DFT results

1. AlGa3InP5 (space group R3m): DFT-HSE06 lowest optical phonon frequency at Γ (imaginary shown as negative) 51.36 cm-1
2. VMgGe (space group P4/nmm), at 4 GPa: HSEsol lowest optical phonon frequency at Γ (imaginary shown as negative) 136.2 cm-1
3. Ra2SeF2 (space group I4/mmm): DFT-r2SCAN lowest optical phonon frequency at Γ (imaginary shown as negative) 56.39 cm-1, average high-frequency dielectric constant 3.757, long-wavelength refractive index n_∞ averaged over polarisation directions 1.938, signed birefringence (n_ε − n_ω) -0.123
4. HfTi2N2 (space group Immm), at 2.5 GPa: HISS lowest optical phonon frequency at Γ (imaginary shown as negative) 158.4 cm-1
5. BeCd3SeTe3 (space group R3m): DFT-PBEsol lowest optical phonon frequency at Γ (imaginary shown as negative) 23.13 cm-1
6. TiN, (111) plane strained biaxially by -2%: DFT-PBEsol lowest optical phonon frequency at Γ (imaginary shown as negative) 556.3 cm-1
7. TlNbO4 (space group P2/c): HSE12s+SOC lowest optical phonon frequency at Γ (imaginary shown as negative) 88.46 cm-1
8. MgCa2BaSi2O8 (space group P-3): DFT-r2SCAN lowest optical phonon frequency at Γ (imaginary shown as negative) 88.60 cm-1
9. Hg2Cd3Se5 (space group I-4m2), +2% strain along the [100] axis, no transverse cell relaxation: MACE-MPA-0+D3(BJ) (machine-learned potential) lowest optical phonon frequency at Γ (imaginary shown as negative) 15.59 cm-1
10. ScInGa2S6 (space group Imm2): DFT-PBEsol lowest optical phonon frequency at Γ (imaginary shown as negative) -149.6 cm-1
11. RuHfI6 (space group P-31m), (0001) plane strained biaxially by +0.75%: PET-MAD-S 1.6+D3(BJ) (machine-learned potential) lowest optical phonon frequency at Γ (imaginary shown as negative) 13.01 cm-1
12. MoN (space group P63/mmc), (10-10) plane strained biaxially by -1.2%: DFT-HSE06 lowest optical phonon frequency at Γ (imaginary shown as negative) 125.7 cm-1